Simulation summary

Zr₄BiSbP₂ (P-6m2)
functional: r²SCAN
formation energy relative to the convex hull: 0.0 meV atom⁻¹
cohesive energy (E_coh): 5.50 eV atom⁻¹
Fermi-level density of states: 0.25 per eV per atom
bare Sommerfeld coefficient: 4.72 mJ/(mol K²)
crystal density: 7.26 g/cm3
formation energy with SOC: -1.200 eV atom⁻¹

La₆RuPd₂ (P2₁/c)
functional: r²SCAN
formation energy relative to the convex hull: 36 meV atom⁻¹
cohesive energy (E_coh): 4.71 eV atom⁻¹
Fermi-level density of states: 1.01 per eV per atom
bare Sommerfeld coefficient: 21.33 mJ/(mol K²)
crystal density: 6.77 g/cm3